Computed values

| crystal | symmetry | system | method | remark | result |
|---|---|---|---|---|---|
| orthorhombic K3Li2F6 | Fmmm, no. 69 | - | HSE06 hybrid DFT | - | largest sphere-integrated F moment magnitude 0.25 Bohr magnetons |
| Y3GaC | Pm-3m | (100) surface, ending in Y2C over YGa | r2SCAN meta-GGA | - | work function 3.29 eV |
| cubic CrIrAl2 | Fm-3m, no. 225 | neutral Al vacancy, pure-element reservoirs, 32-atom supercell | TM | doubtful: it includes the strain energy of another functional's geometry | formation energy 2.17 eV |
| NaMgF3 | Cmcm | holes | HSE06 + SOC | - | Seebeck coefficient α for a doping density of 1e+18/cm³ at 300 K 760 μV/K; Seebeck coefficient α for a doping density of 1e+19/cm³ at 300 K 563 μV/K; Seebeck coefficient α for a doping density of 1e+20/cm³ at 300 K 371 μV/K; Seebeck coefficient α for a doping density of 1e+21/cm³ at 300 K 214 μV/K |
| Sn2Sb2Te4S | P-3m1 | holes | HSE06 + SOC | - | Seebeck coefficient α for a doping density of 1e+19/cm³ at 900 K 195 μV/K; Seebeck coefficient α for a doping density of 1e+20/cm³ at 900 K 220 μV/K |
| HoTe(100) deposited on Rb2CaH4(001) | - | - | r2SCAN+rVV10 with HSE06 band edges | this method failed a lab check: a barrier's change between two metals on one substrate; 4f levels left out | Schottky barrier to the conduction band 0.35 eV; Schottky barrier to the valence band 4.07 eV |
| (041)-oriented orthorhombic neptunium triiodide surface | Cmcm, no. 63 | outermost layer I, subsurface I, I, Np and I, from the bulk band edges | r2SCAN+rVV10 | - | valence band maximum below the vacuum level 5.72 eV |
| CaZrV2O7 | C2 | - | r2SCAN + SOC | - | orbital contribution to the V magnetic moment with spins oriented along [0.37 0 1] -0.021 Bohr magnetons; m_orb(V) for M ∥ b -0.019 Bohr magnetons |
| tetragonal Y3MgAg2 | P4/mmm, no. 123 | - | r2SCAN meta-GGA | - | unscreened plasma frequency 3.84 eV; root-mean-square Fermi velocity 4.23 ×10⁵ m/s; electrical resistivity times electron MFP 15.0 ×10⁻¹⁶ Ω m²; ħω_p,min 3.58 eV; ħω_p (max) 3.96 eV; electrical resistivity times electron mean free path (ρ·λ) for transport along the best axis 14.6 ×10⁻¹⁶ Ω m² |
| trigonal CsPdPuCl6 | P312, no. 149 | - | r2SCAN+U | - | unsigned on-site spin magnetic moment (Pd, w/ SOC) 1.23 Bohr magnetons; unsigned on-site spin magnetic moment (Pu, w/ SOC) 4.52 Bohr magnetons; total spin moment M_spin with spin–orbit coupling (SOC) 2.86 μB per formula unit |
| rhombohedral ordered LaTe0.5S0.5 | R-3m, no. 166 | - | r2SCAN+rVV10 | - | La 5d electron count per atom (filled states) 2.1; La 4f electron count per atom (filled states) 0.2; DOS-weighted average of E − EF over occupied La 4f states -2.36 eV; Te 5s electron count per atom (filled states) 1.6; DOS-weighted average of E − EF over occupied Te 5s states -12.03 eV; Te 5p electron count per atom (filled states) 4.4 |
| tetragonal Ta5Se2 | I4/mmm, no. 139 | - | r2SCAN+rVV10 | - | incompressibility 90 GPa |